DFT results

According to PBE+D3(BJ), ScSbSe2Te [No. 160] has a cell volume V (hexagonal axes, Z = 3) of 393.3 Å³.
According to PET-MAD-S 1.6 (machine-learned potential), HfWO5 [No. 31] has a cell volume (Z = 2) of 199.2 Å³.
At the GGA-PBEsol level, MgPb6S7 [No. 12] shows a unit cell volume (28 atoms) of 691.1 Å³.
According to r²SCAN, YCu5Sn [No. 62] has a unit cell volume (28 atoms) of 425.3 Å³.
According to PET-OMat-S+D3(BJ) (machine-learned potential), AlBNAs [P-6m2] has a unit-cell volume of 59.48 Å³, a number of formula units Z of 1 and a volume per atom of 14.87 Å³.
At the PBE+D3(BJ) level, 2H-WSSe shows a unit cell volume of 111.1 Å³, a number of atoms in the cell of 6 and a volume per atom of 18.52 Å³.
According to r²SCAN, cubic gallium antimonide has a cell volume (Z = 4) of 230.8 Å³.
At the LDA level, HgZnO2 [No. 65] shows a conventional cell volume of 233.7 Å³, a number of formula units Z of 4 and a volume per atom of 14.61 Å³.
According to MS2, SiGe [P-6m2] has a cell volume V of 85.50 Å³ and a number of atoms in the cell of 4.
At the rev-vdW-DF2 level, KCu2Se2 [I4/mmm] shows a volume of the unit cell of 212.1 Å³ and a number of formula units Z of 2.
At the r²SCAN level, Mn2Ni2Sn3 [No. 62] shows a unit-cell volume of 481.6 Å³ and a number of atoms in the cell of 28.
According to r2SCAN+U+rVV10, AgV2Br8 [No. 12] has a cell volume (22 atoms) of 681.8 Å³ and a volume per atom of 30.99 Å³.
At the GGA-PBEsol level, Mg4ScTi3Rh4Pt4 [P-42m] shows a volume of the conventional unit cell of 241.2 Å³ and a number of formula units Z of 1.
At the r²SCAN level, Ca3AuIn3Sn2 [No. 189] shows a cell volume (Z = 1) of 233.5 Å³.
At the GGA-PBEsol level, Cd3HgS4 [No. 156] shows a volume of the conventional unit cell of 399.9 Å³ and a number of formula units Z of 2.
At the HSE06 level, Mn2FeHf3Sb6 [No. 162] shows a conventional cell volume of 284.3 Å³ and a number of atoms in the cell of 12.